DFT results

1. HfMn3Pt12 in P4/mmm: r2SCAN energy above hull 4 meV/atom, cohesive energy 5.94 eV/atom, states at Fermi level 0.69 per eV per atom, unenhanced Sommerfeld coefficient 25.9 mJ/(mol K²), density 18.27 g/cm³, formation energy with spin-orbit coupling -0.652 eV/atom
2. Pd<sub>5</sub>TiSc<sub>2</sub> in Pbam, #55: r2SCAN energy above hull 7 meV/atom, cohesive energy 4.97 eV/atom, states at Fermi level 0.65 per eV per atom, unenhanced Sommerfeld coefficient 12.32 mJ/(mol K²), density 8.57 g/cm³
3. AgZn2GaSe4 in Pm: r2SCAN energy above hull 57 meV/atom, cohesive energy 2.98 eV/atom, states at Fermi level 0.004 per eV per atom, unenhanced Sommerfeld coefficient 0.072 mJ/(mol K²), density 5.40 g/cm³
4. Y5Ru in C2/m: r2SCAN energy above hull 78 meV/atom, cohesive energy 4.60 eV/atom, states at Fermi level 0.75 per eV per atom, unenhanced Sommerfeld coefficient 10.68 mJ/(mol K²), density 5.22 g/cm³
5. Zn<sub>5</sub>AuCo in P4/mmm, #123: r2SCAN energy above hull 79 meV/atom, cohesive energy 2.27 eV/atom, states at Fermi level 0.36 per eV per atom, unenhanced Sommerfeld coefficient 6.02 mJ/(mol K²), density 9.39 g/cm³, formation energy with spin-orbit coupling -0.058 eV/atom
6. Sc2HfRu3Si3 in Amm2: r2SCAN energy above hull 3 meV/atom, cohesive energy 6.23 eV/atom, states at Fermi level 0.26 per eV per atom, unenhanced Sommerfeld coefficient 5.58 mJ/(mol K²), density 7.85 g/cm³, formation energy with spin-orbit coupling -0.978 eV/atom
7. CsHg2F7 in Cmmm: r2SCAN+rVV10 energy above hull 35 meV/atom, cohesive energy 2.52 eV/atom, states at Fermi level 0.26 per eV per atom, unenhanced Sommerfeld coefficient 6.2 mJ/(mol K²), density 6.20 g/cm³, formation energy with spin-orbit coupling -1.682 eV/atom
8. SrAg2Zn in Cmcm: r2SCAN energy above hull 26 meV/atom, cohesive energy 2.49 eV/atom, states at Fermi level 0.37 per eV per atom, unenhanced Sommerfeld coefficient 3.48 mJ/(mol K²), density 6.47 g/cm³